| formula | space group | functional | result |
|---|---|---|---|
| rhombohedral Bi2Se3 | R-3c, #167 | MACE-MPA-0+D3(BJ) (machine-learned potential) | cell volume (hexagonal axes) 918.9 Å³; number of formula units Z 6; volume per atom 30.63 Å³ |
| half-Heusler ZrIrAs | - | SCAN | cell volume 223.8 Å³; number of atoms in the cell 12 |
| InAlNbTe5 | P2 | r²SCAN+rVV10 | cell volume (64 atoms) 2140 Å³ |
| orthorhombic Mn5Rh6Al | Immm, #71 | r2SCAN | cell volume 332.6 Å³; number of atoms in the cell 24 |
| monoclinic Nb2Mo3Se10 | Cm, #8 | rVV10 | cell volume 653.6 Å³; number of formula units Z 2; volume per atom 21.79 Å³ |
| t-HfO2 | - | PBEsol | cell volume (6 atoms) 65.54 Å³; volume per atom 10.92 Å³ |
| tetragonal NbCo2Al | P4/mmm, #123 | LDA | cell volume 48.58 Å³; number of formula units Z 1 |
| hexagonal Sc2Fe3As | P63/mmc, #194 | r2SCAN | cell volume 178.3 Å³; number of formula units Z 2; volume per atom 14.86 Å³ |
| orthorhombic Cd4P2I3 | Pbca, #61 | vdW-DF3-opt2 | cell volume 2076 Å³; number of atoms in the cell 72 |
| cubic Co3O4 | - | PET-OMat-S (machine-learned potential) | cell volume (56 atoms) 539.1 Å³ |
| orthorhombic LiBiI4 | Imma, #74 | r2SCAN | cell volume (Z = 4) 940.6 Å³; volume per atom 39.19 Å³ |
| tetragonal LaMgGeH | P4/nmm, #129 | r2SCAN | cell volume (8 atoms) 152.0 Å³; volume per atom 19.00 Å³ |
| tetragonal LiAgI2 | P4/nmm, #129 | r2SCAN | cell volume (Z = 2) 226.0 Å³ |
| rhombohedral Sn2SeTe | R-3m, #166 | PET-MAD-S 1.6 (machine-learned potential) | cell volume (hexagonal axes) 359.0 Å³; number of formula units Z 3 |
| rhombohedral BiSb | R3m, #160 | MACE-MPA-0 (machine-learned potential) | cell volume (hexagonal axes) 208.5 Å³; number of formula units Z 3; volume per atom 34.75 Å³ |
| Cd2STe | R-3m | PET-OMAD-S (machine-learned potential) | cell volume (hexagonal axes) 278.9 Å³; number of atoms in the cell 12 |